Computed values

compound; symmetry; case; functional; remark; result
trigonal Zn7MgO8; #156; point defect Cl(O), 1b site (1/3, 2/3, 0.88), under the growth conditions most favorable for the defect; r2SCAN with HSE06 band edges; further charges may be stable; formation energy with Fermi level at valence band top (charge +1) -1.76 eV
orthorhombic GaPtV; #63; -; PBEsol; -; energy of formation -0.50 eV per atom
orthorhombic GaLi3SiO5; #33; -; r²SCAN; -; bulk modulus 89 GPa
MgCd7O8; P3m1; interstitial Mg; HSE06; further charges may be stable; "transition level above valence band (+2/+1) 1.38 eV; transition level below conduction band (+2/+1) 0.08 eV; transition level above valence band (+1/0) 1.44 eV; transition level below conduction band (+1/0) 0.02 eV"
Ta2Ni3Se8; Pbam; -; r2SCAN+rVV10; -; energy of formation -0.69 eV per atom
hexagonal AlPtZr; #194; -; LDA; -; density of states within about 0.2 eV of the Fermi level 0.619 states/eV per atom
NaCa2MnCl8; P2/m; -; r2SCAN+U+rVV10; -; "nearest neighbours (Mn–Cl) 2.32 Å; nearest neighbours (Ca–Cl) 2.68 Å; nearest neighbours (Na–Cl) 2.70 Å"
CsBr3; Pnma; -; HSE06; -; "electronic permittivity 3.42; refractive index 1.85; birefringence 0.398; reflectance below the gap 0.089; electronic polarisability 16.2 Å³ per formula unit"